Computed values

Q: What does r2SCAN give for ordered Cs0.5K0.5HCl2 (No. 97)?
A: The unit cell volume is 439.5 Å³ and the number of atoms in the cell is 16.

Q: What does PET-OMAD-S (machine-learned potential) give for BaSrTi2O6 (Amm2)?
A: The unit cell volume is 245.2 Å³ and the number of atoms in the cell is 20.